First-principles data

[vdW-DF2] Nb2SnC MAX phase: cell volume V = 137.8 Å³, number of atoms in the cell = 8, volume per atom = 17.22 Å³
[DFT-r2SCAN] Y4Cd4AlGa3 [Imm2]: unit-cell volume = 539.7 Å³, number of atoms in the cell = 24
[DFT-r2SCAN] wurtzite-kesterite Ag2ZnSnS4: conventional cell volume = 368.6 Å³, number of formula units Z = 2, volume per atom = 23.04 Å³
[DFT-PBEsol] LiAgGa2Se4 [I-42m]: unit cell volume (Z = 2) = 375.0 Å³
[DFT (LDA)] Hf2MnCo3 [P63/mmc] (remark: not the ground state; doubtful): cell volume = 152.1 Å³, number of formula units Z = 2
[MACE-MPA-0 (machine-learned potential)] IrCoNi2Si4 [Pm]: unit cell volume = 101.3 Å³, number of atoms in the cell = 8
[rMS-RPBEl] Sb2Al2N3P [P3m1]: unit cell volume = 124.9 Å³, number of atoms in the cell = 8
[DFT-HSE06] RbKPb2O3 [R32]: unit cell volume (hexagonal axes, 21 atoms) = 505.9 Å³
[r2SCAN+SOC] TaZr3Ti2N6 [P-3m1]: volume of the unit cell (12 atoms) = 131.4 Å³, volume per atom = 10.95 Å³
[DFT-r2SCAN] Sr2Ir3Al9 [Cmcm]: unit cell volume (Z = 4) = 991.2 Å³
[DFT-r2SCAN] Ti3Mo3Si2 [R32]: unit cell volume (hexagonal axes) = 356.2 Å³, number of formula units Z = 3
[DFT-r2SCAN] Au3In [Pmmn]: cell volume (Z = 2) = 147.1 Å³